Simulation summary

According to r2SCAN, Mn2RhSb3 (P6322, #182) has a net magnetization of 0.00 Bohr magnetons per atom. According to r2SCAN, As2HRbZn2 (I4mm, #107) has a net magnetization of 0.00 Bohr magnetons per atom. At the r2SCAN level, InLu3O6 (R-3, #148) shows a net magnetization of 0.00 Bohr magnetons per atom. At the r2SCAN+D4 level, SiPNCl6 (C2/m) shows a net magnetization of 0.00 Bohr magnetons per atom. At the r2SCAN+D4 level, BiCuO2 (P21/m, #11) shows a net magnetization of 0.00 Bohr magnetons per atom. At the r2SCAN+D4 level, uranyl bromide (I4/mmm, #139) shows a net magnetization of 0.00 Bohr magnetons per atom. At the PBE level, GeKMgSe3 (Cm, #8) shows a net magnetization of 0.00 Bohr magnetons per atom. According to r2SCAN+rVV10, ClGeZn (P-3m1, #164) has a net magnetization of 0.00 Bohr magnetons per atom. At the PBE level, BaPt (Cmcm, #63) shows a net magnetization of 0.00 Bohr magnetons per atom. According to r2SCAN, BCs3P2 (C2/c, #15) has a net magnetization of 0.00 Bohr magnetons per atom. At the r2SCAN level, AuCd4 (Im-3m, #229) shows a net magnetization of 0.00 Bohr magnetons per atom. At the HSEsol level, BaCsO4Ta (Pnma, #62) shows a net magnetization of 0.00 Bohr magnetons per atom. According to rev-vdW-DF2, barium ditelluride (I4/mcm, #140) has a net magnetization of 0.00 Bohr magnetons per atom. At the r2SCAN level, B4Mo4Zn (P-4m2, #115) shows a net magnetization of 0.00 Bohr magnetons per atom. At the optB86b-vdW level, BrCsF (P4/mmm, #123) shows a net magnetization of 0.00 Bohr magnetons per atom. According to r2SCAN, SrPtSb-type AsBaPt has a net magnetization of 0.00 Bohr magnetons per atom.